[DFT-r2SCAN] Ag2HgSiSe2Te2 (Pm), -2.4% uniaxial strain along [001]: first-shell Si bond distance (max.) = 2.554 Å, mean ε_trans = 0.874 %